{"compound": "Pb4S3Se", "space_group": "P4/mmm, no. 123", "system": "on the lattice of Ca4S3Se", "method": "r2SCAN0", "calculated Eg (direct) [eV]": 0.886}
{"compound": "amorphous Al72Hf12Zr9Y7 oxide", "method": "r2SCAN+rVV10", "remark": "a learned potential made the glass", "constant-volume specific heat (harmonic approximation, 500 K) [J/(g K)]": 0.685, "constant-volume specific heat (harmonic approximation, 600 K) [J/(g K)]": 0.717}
{"compound": "SrNiRuSi2", "space_group": "I-4m2", "method": "r²SCAN", "modulus of rigidity [GPa]": 64.0, "elastic modulus [GPa]": 152, "lateral contraction ratio ν": 0.19, "crystal density [g cm⁻³]": 5.76, "bulk modulus (K) [GPa]": 66.1, "universal anisotropy index (5G_V/GR + KV/KR − 6)": 2.0}
{"compound": "AlZrIn6", "space_group": "P4/mmm, no. 123", "method": "PET-MAD-S 1.6 (machine-learned potential)", "wavenumber of the lowest-lying optical phonon at the Brillouin zone centre (negative if imaginary) [cm⁻¹]": 50.58}
{"compound": "Ta2RhPt", "space_group": "Cmmm, no. 65", "method": "r²SCAN", "product of resistivity and electron mean free path along the least favourable axis [×10⁻¹⁶ Ω m²]": 7.63}
{"compound": "ZrCoIn", "space_group": "P-62m, no. 189", "method": "r²SCAN", "orbital-resolved DOS at EF for Zr 4d (eV⁻¹ per Zr atom)": 0.72, "orbital-resolved DOS at EF for Co 3d (eV⁻¹ per Co atom)": 0.72, "orbital-resolved DOS at EF for In 5s (eV⁻¹ per In atom)": 0.016, "orbital-resolved DOS at EF for In 5p (eV⁻¹ per In atom)": 0.39}
{"compound": "rock-salt rubidium fluoride(210) surface", "system": "outermost layer a half layer of RbF, subsurface RbF, from the bulk band edges", "method": "HSE", "surface ionization potential (IP) [eV]": 7.23}
{"compound": "WMo4Si3", "space_group": "I4/mcm, no. 140", "method": "r²SCAN", "plasma energy [eV]": 3.42, "√⟨v_F²⟩ [×10⁵ m/s]": 3.64, "bulk resistivity × electron mean free path [×10⁻¹⁶ Ω m²]": 16.1, "ħω_p,min [eV]": 3.14, "ωp,max [eV]": 3.55, "ρλ along the most favorable axis [×10⁻¹⁶ Ω m²]": 14.9}
{"compound": "Sr6MgZn", "space_group": "I4/mmm, no. 139", "method": "r²SCAN", "⟨q_Bader⟩(Sr) [e]": 0.58, "⟨q_Bader⟩(Mg) [e]": -1.71, "⟨q_Bader⟩(Zn) [e]": -1.76}
{"compound": "Ba3Cu2Sc2O5S2", "space_group": "I4/mmm, no. 139", "system": "electrons as charge carriers", "method": "r2SCAN + SOC", "max. power factor/τ (T = 300 K) [×10¹⁰ W/(m K² s)]": 3.4, "max. power factor/τ (T = 600 K) [×10¹⁰ W/(m K² s)]": 7.5, "max. power factor/τ (T = 900 K) [×10¹⁰ W/(m K² s)]": 17}
{"compound": "VBi", "space_group": "Pmma", "method": "r2SCAN+rVV10", "saturation magnetization [T]": 0.018, "spin polarization P at the Fermi energy [%]": -9}
{"compound": "BiAsS3", "space_group": "Pnma, no. 62", "method": "r2SCAN+D4", "crystal density [g cm⁻³]": 5.27, "energy relative to the most stable decomposition products [meV atom⁻¹]": 51}
{"compound": "(C6H8N2)(C6I2F4)", "space_group": "P-1, no. 2", "method": "r2SCAN+rVV10", "hole mass mh at 13 degrees from [11−1] [m_0]": 4.6, "hole mass mh at 13 degrees from [011] [m_0]": 10, "hole mass mh at 24 degrees from [1−10] [m_0]": 13}
{"compound": "Co2Al9", "space_group": "P2_1/c, no. 14", "method": "r²SCAN", "modulus of rigidity [GPa]": 82.7, "elastic modulus [GPa]": 200, "lateral contraction ratio ν": 0.21, "crystal density [g cm⁻³]": 3.71, "bulk modulus (K) [GPa]": 115, "universal anisotropy index (5G_V/GR + KV/KR − 6)": 0.12, "experimental value": "density = 3.572 g/cm³ (X-ray)"}
{"compound": "BaLaNO", "space_group": "R3m, no. 160", "system": "+1.5% biaxial strain in the (10-10) plane", "method": "MACE-MPA-0 (machine-learned potential)", "wavenumber of the lowest-lying optical phonon at the Brillouin zone centre (negative if imaginary) [cm⁻¹]": 31.78}
{"compound": "RbCrS2", "space_group": "R3m, no. 160", "system": "+2% biaxial strain in the (10-10) plane", "method": "r²SCAN", "wavenumber of the lowest-lying optical phonon at the Brillouin zone centre (negative if imaginary) [cm⁻¹]": 77.14}